Calculated properties

| formula | symmetry | method | result |
|---|---|---|---|
| MgZn3O4 | Cm | SevenNet-l3i5 (machine-learned potential) | unit cell volume 197.9 Å³; number of atoms in the cell 16 |
| Pd₈Cd | I4/mmm, tetragonal | GFN1-xTB (tight binding) | unit cell volume 287.9 Å³; number of atoms in the cell 18 |
| NaAlSiSe₄ | I4̄, tetragonal | optB88-vdW | unit cell volume 368.9 Å³; number of formula units Z 2 |
| Ba₆IrO | P3̄1m, trigonal | r2SCAN+rVV10 | unit cell volume 374.0 Å³; number of formula units Z 1 |
| BaPd₂Ga₂ | I4/mmm, tetragonal | PBEsol | unit cell volume 210.8 Å³; number of atoms in the cell 10; volume per atom 21.08 Å³ |
| Ta₂GaC | R3̄m, rhombohedral | r2SCAN-L | unit cell volume (hexagonal axes) 173.8 Å³; number of atoms in the cell 12 |
| BaSrAuP | F4̄3m, cubic | TM | unit cell volume 445.0 Å³; number of atoms in the cell 16; volume per atom 27.81 Å³ |
| CdHg3S4 | Cm | PET-OMAD-S (machine-learned potential) | unit cell volume 402.6 Å³; number of atoms in the cell 16 |